First-principles data

| Crystal | Symmetry | Case | Method | Remark | Result |
|---|---|---|---|---|---|
| Fe2Sb2O7 | C2/m | - | r²SCAN | not the ground state | lowest optical phonon at the zone centre (negative if imaginary) 75.73 cm⁻¹ |
| CsBr2 | C2/m | - | GGA-PBEsol | - | lowest optical phonon at the zone centre (negative if imaginary) 14.72 cm⁻¹ |
| Re5Ga | Cmmm | - | HSE | - | lowest optical phonon at the zone centre (negative if imaginary) -63.30 cm⁻¹ |
| ZrAuGe2 | P4/mmm | - | GGA-PBEsol | - | lowest optical phonon at the zone centre (negative if imaginary) 76.95 cm⁻¹ |
| TaV2Mn | Immm | - | HSE | - | lowest optical phonon at the zone centre (negative if imaginary) 173.2 cm⁻¹ |
| MgHf4N5 | Immm | - | PET-MAD-S 1.6 (machine-learned potential) | - | lowest optical phonon at the zone centre (negative if imaginary) 102.3 cm⁻¹ |
| BiAlS3 | P21/m | - | PET-OMAD-S (machine-learned potential) | - | lowest optical phonon at the zone centre (negative if imaginary) 41.40 cm⁻¹; mean lattice thermal conductivity at 300 K 3.150 W/(m K); mean lattice thermal conductivity at 300 K with a single isotope of each element 3.156 W/(m K) |
| SiSSe | C2/m | at 2 GPa | rVV10 | - | lowest optical phonon at the zone centre (negative if imaginary) 83.78 cm⁻¹ |
| Fe3CoNi2 | C2/m | - | SevenNet-0 (machine-learned potential) | - | lowest optical phonon at the zone centre (negative if imaginary) 114.1 cm⁻¹ |
| CaCuSn | P4/nmm | - | GGA-PBEsol | - | lowest optical phonon at the zone centre (negative if imaginary) 43.08 cm⁻¹ |
| KCl2 | C2/m | - | r²SCAN | - | lowest optical phonon at the zone centre (negative if imaginary) 39.36 cm⁻¹ |
| Cd2ZnTe3 | P3m1 | +1% biaxial strain in the (0001) plane | Stillinger-Weber (force field) | - | lowest optical phonon at the zone centre (negative if imaginary) 42.75 cm⁻¹ |
| Sr4As2ClBr | P2/m | - | GGA-PBEsol | - | lowest optical phonon at the zone centre (negative if imaginary) 52.20 cm⁻¹ |
| Nb2Os | P-3m1 | - | GGA-PBEsol | - | lowest optical phonon at the zone centre (negative if imaginary) 138.2 cm⁻¹ |
| LiSeO3F | C2/m | - | rVV10 | - | lowest optical phonon at the zone centre (negative if imaginary) 32.16 cm⁻¹ |
| AgPt2Cu | Pmmm | - | r²SCAN | - | lowest optical phonon at the zone centre (negative if imaginary) 64.24 cm⁻¹ |